Computed values

Calculations on La2Pd2Cu (Immm) with r²SCAN yield an elastic tensor component C44 of 7.9 GPa, an elastic tensor component C55 of 11.0 GPa and an elastic tensor component C66 of 36.0 GPa.

With r²SCAN, we obtain for Ca4RhAg (C2/c) an elastic tensor component C11 of 58.7 GPa, an elastic tensor component C12 of 12.8 GPa, an elastic tensor component C13 of 18.4 GPa, an elastic tensor component C22 of 54.9 GPa, an elastic tensor component C23 of 19.4 GPa and an elastic tensor component C33 of 61.7 GPa.

With r²SCAN, we obtain for MgIrAl (P-62m) an elastic tensor component C11 of 180 GPa, an elastic tensor component C12 of 107 GPa, an elastic tensor component C13 of 107 GPa, an elastic tensor component C33 of 174 GPa and an elastic tensor component C44 of 54.0 GPa.

Calculations on Ba9Bi3N2 (P-3m1) with r2SCAN+rVV10 yield an elastic tensor component C11 of 52.8 GPa, an elastic tensor component C12 of 16.3 GPa, an elastic tensor component C13 of 16.4 GPa, an elastic tensor component C33 of 54.1 GPa, an elastic tensor component C44 of 16.9 GPa and an elastic tensor component C14 of -1.1 GPa.

Calculations on Ca2Mn2C2N (C2/m) with r²SCAN yield an elastic tensor component C11 of 232 GPa, an elastic tensor component C12 of 36.9 GPa, an elastic tensor component C13 of 67.6 GPa, an elastic tensor component C22 of 206 GPa, an elastic tensor component C23 of 61.4 GPa and an elastic tensor component C33 of 186 GPa.

Calculations on FeNiPt4 (Cmmm) with r²SCAN yield an elastic tensor component C44 of 110 GPa, an elastic tensor component C55 of 147 GPa and an elastic tensor component C66 of 109 GPa.

Calculations on Ag2HgSiS4 (Pmn2_1) with r²SCAN yield an elastic tensor component C44 of 12.8 GPa, an elastic tensor component C55 of 14.8 GPa and an elastic tensor component C66 of 13.4 GPa.

Calculations on Sr2Ca2Ni3C5 (C2/m) with r²SCAN yield an elastic tensor component C11 of 128 GPa, an elastic tensor component C12 of 36.6 GPa, an elastic tensor component C13 of 92.3 GPa, an elastic tensor component C22 of 158 GPa, an elastic tensor component C23 of 39.3 GPa and an elastic tensor component C33 of 108 GPa.

Calculations on LaZn3N3 (P6_3/mmc) with r²SCAN yield an elastic tensor component C11 of 232 GPa, an elastic tensor component C12 of 96.3 GPa, an elastic tensor component C13 of 76.0 GPa, an elastic tensor component C33 of 278 GPa and an elastic tensor component C44 of 69.1 GPa.

Calculations on Mg3CuAl3Si2 (P-62m) with r²SCAN yield an elastic tensor component C11 of 162 GPa, an elastic tensor component C12 of 51.0 GPa, an elastic tensor component C13 of 41.3 GPa, an elastic tensor component C33 of 156 GPa and an elastic tensor component C44 of 46.9 GPa.

With r²SCAN, we obtain for LaNi4Ga (Cmmm) an elastic tensor component C11 of 208 GPa, an elastic tensor component C12 of 92.7 GPa, an elastic tensor component C13 of 102 GPa, an elastic tensor component C22 of 215 GPa, an elastic tensor component C23 of 94.6 GPa and an elastic tensor component C33 of 251 GPa.

Calculations on NASICON-type BaZr4(PO4)6 with r²SCAN yield an elastic tensor component C15 of -2.6 GPa.